DFT results

crystal; symmetry; theory; result
triclinic AgPdCl2F4; P-1, no. 2; r2SCAN; "field gradient Vzz (Ag) 11.2 ×10²¹ V/m²; field gradient's asymmetry (Ag) 0.77; field gradient Vzz (Cl) -21.4 ×10²¹ V/m²; field gradient's asymmetry (Cl) 0.99; quadrupole coupling size (Cl) 42.3 MHz; highest NQR line (Cl) 24.4 MHz"
orthorhombic SrRhSb2; Cmcm, no. 63; r2SCAN+rVV10; "field gradient Vzz (Sr) 1.32 ×10²¹ V/m²; field gradient's asymmetry (Sr) 0.13; quadrupole coupling size (Sr) 9.76 MHz; highest NQR line (Sr) 1.63 MHz; field gradient Vzz (Rh) -3.58 ×10²¹ V/m²; field gradient's asymmetry (Rh) 0.20"
orthorhombic LaRhIn3; Pnma, no. 62; r2SCAN; "field gradient Vzz (La) 9.82 ×10²¹ V/m²; field gradient's asymmetry (La) 0.78; quadrupole coupling size (La) 48.9 MHz; highest NQR line (La) 9.80 MHz; field gradient Vzz (Rh) 1.65 ×10²¹ V/m²; field gradient's asymmetry (Rh) 0.23"
Sc3AgGa12; P4/mmm; r2SCAN; "field gradient Vzz (Ag) 1.76 ×10²¹ V/m²; field gradient's asymmetry (Ag) 0.00"